Calculated properties

| Formula | Space group | Method | Result |
|---|---|---|---|
| orthorhombic La3IrO7 | Cmcm | r²SCAN | volume of the conventional unit cell 638.5 Å³; number of formula units Z 4 |
| tetragonal TaCrC | P4/mmm | r²SCAN | unit cell volume 141.1 Å³; number of formula units Z 4; volume per atom 11.76 Å³ |
| SnTiH6 | Fm-3m | rSCAN | volume of the conventional unit cell (Z = 4) 414.2 Å³ |
| rhombohedral FrLuS2 | R-3m | r²SCAN | conventional cell volume (hexagonal axes) 343.4 Å³; number of formula units Z 3; volume per atom 28.62 Å³ |
| orthorhombic ordered GaP0.5As0.5 | Ima2 | LDA | conventional cell volume 677.1 Å³; number of atoms in the cell 32; volume per atom 21.16 Å³ |
| CrAs | Pnma | HSE06+D3 | volume of the conventional unit cell 129.4 Å³; number of atoms in the cell 8; volume per atom 16.18 Å³ |
| orthorhombic GeNF | Iba2 | r2SCAN+rVV10 | cell volume 625.9 Å³; number of atoms in the cell 48; volume per atom 13.04 Å³ |
| KTaW2Te3 | P21/m | r2SCAN+rVV10 | cell volume (14 atoms) 378.7 Å³ |
| triclinic V(CO3)2 | P-1 | r2SCAN+U+rVV10 | conventional cell volume 90.63 Å³; number of atoms in the cell 9 |
| trigonal Hg2Be2SSe3 | P3m1 | r²SCAN | cell volume 176.7 Å³; number of formula units Z 1 |
| tetragonal YCrCo8Si4 | I4/mcm | GGA-PBE | unit cell volume (Z = 4) 688.8 Å³ |
| rhombohedral BP | R-3m | MS2 | volume of the conventional unit cell (hexagonal axes, Z = 6) 139.6 Å³ |